{"formula": "Sr2Pd3AuSi4", "sg": "P-4m2, No. 115", "xc": "DFT-r2SCAN", "mean Bader basin volume (Sr) [Å³]": 17.2, "mean Bader basin volume (Pd) [Å³]": 20.3, "mean Bader basin volume (Au) [Å³]": 23.1, "mean Bader basin volume (Si) [Å³]": 17.3}
{"formula": "Zr5Pt3", "sg": "P-4m2, No. 115", "xc": "PET-MAD-S 1.6 (machine-learned potential)", "lowest optical phonon at the zone centre (negative if imaginary) [cm⁻¹]": 58.28}
{"formula": "Ca3AlP3", "sg": "Pnma", "case": "Mg on Al's site", "xc": "r²SCAN with HSE06 band edges", "remark": "further charges may be stable", "transition level above valence band (0/-1) [eV]": 0.25, "transition level below conduction band (0/-1) [eV]": 1.31}
{"formula": "Mg3NiSi2O8", "sg": "R-3m, No. 166", "case": "(01-12) surface", "xc": "r²SCAN+U", "surface energy [J/m2]": 1.7}
{"formula": "Y4Pt2O", "sg": "P2_1/m, No. 11", "xc": "DFT-r2SCAN", "interband ε2 (0.5 eV)": 73, "interband ε2 (0.75 eV)": 45, "interband ε2 (1 eV)": 28, "interband ε2 (1.25 eV)": 23, "interband ε2 (1.5 eV)": 17, "interband ε2 (2 eV)": 11}
{"formula": "Ta5Pt", "sg": "C2/m, No. 12", "case": "+0.75% isotropic strain within the (100) plane", "xc": "EAM (force field)", "lowest optical phonon at the zone centre (negative if imaginary) [cm⁻¹]": 68.50}
{"formula": "CsRbHgF6", "sg": "P3m1", "case": "neutral Rb interstitial, 27-atom cell, from the pure elements", "xc": "DFT-HSE06", "remark": "doubtful: it includes the strain energy of another functional's geometry", "formation energy [eV]": -3.5}
{"formula": "La2IrAu3Ge4", "sg": "P4mm, No. 99", "xc": "PBEsol with spin–orbit coupling", "plasma energy (a) [eV]": 4.6, "plasma energy (c) [eV]": 3.1}
{"formula": "BaAg2GeS4", "sg": "I222", "case": "(100) surface, 10.0 Å film", "xc": "mTASK", "remark": "doubtful: a label or description may not fit the structure that was computed", "surface ionization energy [eV]": 5.2}
{"formula": "CsAuBrCl2", "sg": "I4/mmm, No. 139", "xc": "r²SCAN+rVV10", "energy above hull [meV/atom]": 15, "cohesive energy [eV/atom]": 2.95, "density [g/cm³]": 5.20, "formation energy with spin-orbit coupling [eV/atom]": -1.208}
{"formula": "Ti15VO24", "sg": "P1, No. 1", "xc": "r²SCANh", "calculated band gap [eV]": 1.0}
{"formula": "Ti3TaAl2N2", "sg": "P-3m1", "case": "P-3m1 order with 17% unlike pairs", "xc": "DFT-PBEsol", "formation energy [eV/atom]": -1.2}